Crystal; Symmetry; Functional; Remark; Result
ε-GaTe; -; revPBE+D3; -; "unit cell volume 254.2 Å³; number of formula units Z 4; volume per atom 31.77 Å³"
cubic CaAg2Sn; Fm-3m, no. 225; PET-MAD-S 1.6 (machine-learned potential); -; unit cell volume (16 atoms) 342.4 Å³
trigonal KTbMgBr6; P-31c, no. 163; r2SCAN+rVV10; -; "unit cell volume 599.6 Å³; number of formula units Z 2"
Zr8Ru2N5; P4/nmm; DFT (r2SCAN); -; "unit cell volume 426.0 Å³; number of atoms in the cell 30"
trigonal AlIn2Ga3As6; P31m, no. 157; PET-OMAD-S+D3(BJ) (machine-learned potential); -; unit cell volume (12 atoms) 285.0 Å³
cubic SrTiO3; Pm-3m; PBE+U; -; "unit cell volume 61.47 Å³; number of formula units Z 1; volume per atom 12.29 Å³"
rhombohedral NbV2MoO6; R3, no. 146; DFT-PBEsol; doubtful; "unit cell volume (hexagonal axes) 308.9 Å³; number of formula units Z 3"
monoclinic Ge2STeSe2; Cm, no. 8; PET-MAD-S 1.6+D3(BJ) (machine-learned potential); -; unit cell volume (12 atoms) 363.2 Å³
triclinic K4TeO5; P-1, no. 2; SevenNet-0 (machine-learned potential); -; "unit cell volume 354.3 Å³; number of formula units Z 2"
monoclinic MgTiSCl3; Pc, no. 7; r2SCAN+U+rVV10; -; "unit cell volume 261.6 Å³; number of atoms in the cell 12; volume per atom 21.80 Å³"
orthorhombic ThMoB4; Cmmm, no. 65; DFT (r2SCAN); -; "unit cell volume 273.0 Å³; number of formula units Z 4"
rhombohedral PdFe3; R-3m, no. 166; MACE-MPA-0 (machine-learned potential); -; unit cell volume (hexagonal axes, Z = 3) 158.3 Å³
cubic Ca3Ru4Si4; I-43m, no. 217; DFT (r2SCAN); -; unit cell volume (22 atoms) 406.3 Å³
cubic Ti2RhIr; Fm-3m, no. 225; DFT (r2SCAN); -; "unit cell volume (16 atoms) 237.8 Å³; volume per atom 14.86 Å³"
tetragonal In3Ga2Al2P7; I-4m2, no. 119; PET-MAD-S 1.6+D3(BJ) (machine-learned potential); -; "unit cell volume (Z = 2) 622.6 Å³; volume per atom 22.24 Å³"
cubic Sr2AlAsO6; Fm-3m, no. 225; r2SCAN+rVV10; -; "unit cell volume 425.6 Å³; number of atoms in the cell 40"
rutile NbO2; P4_2/mnm, no. 136; DFT (r2SCAN); -; "unit cell volume 70.61 Å³; number of atoms in the cell 6; volume per atom 11.77 Å³"
orthorhombic Cs2PtCl3F3; Fmm2, no. 42; optB88-vdW; -; "unit cell volume 900.8 Å³; number of atoms in the cell 36; volume per atom 25.02 Å³"
rhombohedral TaSi4C5; R3m, no. 160; PET-OMat-S (machine-learned potential); -; unit cell volume (hexagonal axes, Z = 3) 337.2 Å³
orthorhombic InGa2P3; Imm2, no. 44; DFT-PBEsol; -; "unit cell volume 260.6 Å³; number of atoms in the cell 12"
monoclinic Zr4S5TeSe2; Cm, no. 8; DFT-PBEsol; -; unit cell volume (24 atoms) 574.9 Å³
B2 FeAl; -; revPBE; -; "unit cell volume 24.35 Å³; number of formula units Z 1"
orthorhombic LiInS2; Pna2_1, no. 33; revPBE; -; unit cell volume (16 atoms) 388.5 Å³
tetragonal TiWN; P4/nmm, no. 129; DFT-PBEsol; -; "unit cell volume 70.44 Å³; number of formula units Z 2"